compound	space group	functional	result	observed
C10H8MnN6O4S2	P-1	HSE06 hybrid DFT	high-frequency dielectric constant 3.53; real part of the refractive index 1.88; n_max − n_min 0.407; normal-incidence reflectivity from ε_∞ 0.093; electronic dipole polarizability 37.9 Å³ per formula unit	-
Li2Zr3Pt2AuIn3	I-4m2	HSEsol	high-frequency dielectric constant 16.61; min ω_opt(Γ) 76 cm^-1; highest zone-centre vibrational frequency including the LO shift 395 cm^-1	-
Ag2SnGeS4	Pmn21	HSE06 hybrid DFT	high-frequency dielectric constant 7.26; real part of the refractive index 2.70; n_max − n_min 0.597; normal-incidence reflectivity from ε_∞ 0.210; electronic dipole polarizability 30.2 Å³ per formula unit	-
BaZnS2	Pnma	r2SCAN and r2SCAN+rVV10	high-frequency dielectric constant 5.29; real part of the refractive index 2.30; n_max − n_min 0.058; normal-incidence reflectivity from ε_∞ 0.155; electronic dipole polarizability 13.7 Å³ per formula unit; frequency of the highest polar LO mode 388 cm^-1	-
Hg2PO3F	Ibam	HSE06 hybrid DFT	high-frequency dielectric constant 3.41; real part of the refractive index 1.85; n_max − n_min 0.341; normal-incidence reflectivity from ε_∞ 0.089; electronic dipole polarizability 13.2 Å³ per formula unit	-
Ba2Gd(CO3)2F3	Pbcn	HSE06 hybrid DFT	high-frequency dielectric constant 2.67; real part of the refractive index 1.63; n_max − n_min 0.039; normal-incidence reflectivity from ε_∞ 0.058; electronic dipole polarizability 16.8 Å³ per formula unit	-
Ca2CrSbO6	P21/c	HSE06 hybrid DFT	high-frequency dielectric constant 4.00; real part of the refractive index 2.00; n_max − n_min 0.008; normal-incidence reflectivity from ε_∞ 0.111; electronic dipole polarizability 13.7 Å³ per formula unit	-
CdBeS2	I-42d	HSE06 hybrid DFT	high-frequency dielectric constant 5.19; real part of the refractive index 2.28; n_max − n_min 0.078; normal-incidence reflectivity from ε_∞ 0.152; electronic dipole polarizability 10.6 Å³ per formula unit	-
CaSn2S3	I4/mmm	HSE06 hybrid DFT	high-frequency dielectric constant 15.6; real part of the refractive index 3.95; n_max − n_min 0.971; normal-incidence reflectivity from ε_∞ 0.355; electronic dipole polarizability 28.8 Å³ per formula unit	-
Au3InTiTe4	P-43m	r2SCAN and r2SCAN+rVV10	high-frequency dielectric constant 12.7; ε_ion 2.71; real part of the refractive index 3.57; n_max − n_min 0.000; normal-incidence reflectivity from ε_∞ 0.316; electronic dipole polarizability 52.9 Å³ per formula unit	-
AuCrF6	R-3	r2SCAN+U and HSE06	high-frequency dielectric constant 4.18; ε_ion 3.00; real part of the refractive index 2.04; n_max − n_min 0.105; normal-incidence reflectivity from ε_∞ 0.118; electronic dipole polarizability 12.3 Å³ per formula unit	-
Be2GaO2(BO3)	Imma	r2SCAN meta-GGA	high-frequency dielectric constant 3.24; min ω_opt(Γ) 91 cm^-1; highest zone-centre vibrational frequency including the LO shift 1453 cm^-1	-
diopside (CaMgSi2O6)	C2/c	r2SCAN meta-GGA	high-frequency dielectric constant 2.85; min ω_opt(Γ) 114 cm^-1; highest zone-centre vibrational frequency including the LO shift 1136 cm^-1	-
MgCr2Se4	Fd-3m	r2SCAN and HSE06	high-frequency dielectric constant 7.82; ε_ion 2.56; real part of the refractive index 2.80; n_max − n_min 0.000; normal-incidence reflectivity from ε_∞ 0.224; electronic dipole polarizability 25.5 Å³ per formula unit	-
Cd4ZnS5	R3m	HSE06 hybrid DFT	high-frequency dielectric constant 5.18; real part of the refractive index 2.28; n_max − n_min 0.015; normal-incidence reflectivity from ε_∞ 0.152; electronic dipole polarizability 33.6 Å³ per formula unit	-
InS	I4/mmm	HSE06 hybrid DFT	high-frequency dielectric constant 10.7; real part of the refractive index 3.28; n_max − n_min 0.254; normal-incidence reflectivity from ε_∞ 0.283; electronic dipole polarizability 8.15 Å³ per formula unit	-
BaGeN2	Cmce	HSE06 hybrid DFT	high-frequency dielectric constant 5.04; real part of the refractive index 2.25; n_max − n_min 0.085; normal-incidence reflectivity from ε_∞ 0.147; electronic dipole polarizability 9.09 Å³ per formula unit	-
NiAl2S4	Imma	r2SCAN and HSE06	high-frequency dielectric constant 6.54; ε_ion 4.47; real part of the refractive index 2.56; n_max − n_min 0.042; normal-incidence reflectivity from ε_∞ 0.192; electronic dipole polarizability 18.9 Å³ per formula unit	-
Ba3In2O5Te	P4/mmm	HSE06 hybrid DFT	high-frequency dielectric constant 4.85; real part of the refractive index 2.20; n_max − n_min 0.006; normal-incidence reflectivity from ε_∞ 0.141; electronic dipole polarizability 29.2 Å³ per formula unit	-
CaNbO4	P-1	r2SCAN meta-GGA	high-frequency dielectric constant 3.76; ε_ion 6.95; real part of the refractive index 1.94; n_max − n_min 0.237; normal-incidence reflectivity from ε_∞ 0.102; electronic dipole polarizability 9.69 Å³ per formula unit	-
SrAu2SiSe4	I222	HSE06 hybrid DFT	high-frequency dielectric constant 6.51; real part of the refractive index 2.55; n_max − n_min 0.334; normal-incidence reflectivity from ε_∞ 0.191; electronic dipole polarizability 32.0 Å³ per formula unit	-
MgIn2O4	Imma	HSE06 hybrid DFT	high-frequency dielectric constant 3.74; real part of the refractive index 1.93; n_max − n_min 0.031; normal-incidence reflectivity from ε_∞ 0.101; electronic dipole polarizability 10.0 Å³ per formula unit	-
MgTiNi2Sb2	I-42d	r2SCAN meta-GGA	high-frequency dielectric constant 20.2; ε_ion 5.67; real part of the refractive index 4.49; n_max − n_min 0.026; normal-incidence reflectivity from ε_∞ 0.404; electronic dipole polarizability 21.8 Å³ per formula unit	-
ScV3O9	C2/c	r2SCAN meta-GGA	high-frequency dielectric constant 3.72; ε_ion 6.90; real part of the refractive index 1.93; n_max − n_min 0.038; normal-incidence reflectivity from ε_∞ 0.100; electronic dipole polarizability 24.2 Å³ per formula unit	-
wurtzite InSb	-	HSE06 hybrid DFT	high-frequency dielectric constant 13.1; real part of the refractive index 3.62; n_max − n_min 0.062; normal-incidence reflectivity from ε_∞ 0.322; electronic dipole polarizability 13.3 Å³ per formula unit	InSb (F-43m): electronic permittivity 15.7 (used at 9-11 um); InSb (phase not stated): refractive index 4 (infrared)
AgBiSCl2	Cmcm	HSE06 hybrid DFT	high-frequency dielectric constant 5.88; real part of the refractive index 2.42; n_max − n_min 0.267; normal-incidence reflectivity from ε_∞ 0.173; electronic dipole polarizability 18.0 Å³ per formula unit	-
Sr3Fe2O5Br2	I4/mmm	HSE06 hybrid DFT	high-frequency dielectric constant 4.23; real part of the refractive index 2.06; n_max − n_min 0.071; normal-incidence reflectivity from ε_∞ 0.119; electronic dipole polarizability 24.5 Å³ per formula unit	-
Sr2ZnS3	Pnma	HSE06 hybrid DFT	high-frequency dielectric constant 4.72; real part of the refractive index 2.17; n_max − n_min 0.031; normal-incidence reflectivity from ε_∞ 0.137; electronic dipole polarizability 18.8 Å³ per formula unit	-
CuCrTeO6	P4_2nm	HSE06 hybrid DFT	high-frequency dielectric constant 7.26; real part of the refractive index 2.69; n_max − n_min 0.226; normal-incidence reflectivity from ε_∞ 0.210; electronic dipole polarizability 15.0 Å³ per formula unit	-
SrCa2BN3	P4/mmm	HSE06 hybrid DFT	high-frequency dielectric constant 4.56; real part of the refractive index 2.14; n_max − n_min 0.324; normal-incidence reflectivity from ε_∞ 0.131; electronic dipole polarizability 14.3 Å³ per formula unit	-
KH4C2PO6	P2_1	HSE06 hybrid DFT	high-frequency dielectric constant 2.26; real part of the refractive index 1.50; n_max − n_min 0.057; normal-incidence reflectivity from ε_∞ 0.040; electronic dipole polarizability 10.8 Å³ per formula unit	-